According to r²SCAN+rVV10 shifted to the HSE06 gap, Zn₂TeSe in #122 has a refractive index extrapolated to infinite wavelength of 2.62, a clamped-ion dielectric permittivity ε(∞) of 6.86, a refractive index n (λ = 589 nm) of 2.85, a long-wavelength birefringence of 0.003, a Δn(589 nm) of 0.012 and a direct absorption edge (α = 1 μm⁻¹) of 2.36 eV.
At the r2SCAN level, AgGe₂AsS₆ in #15 shows a centroid of the occupied As 4s PDOS (E_VBM = 0) of -10.50 eV, an As 4p orbital occupancy per atom of 2.6, a S 3p orbital occupancy per atom of 4.5 and a centroid of the occupied S 3p PDOS (E_VBM = 0) of -3.08 eV.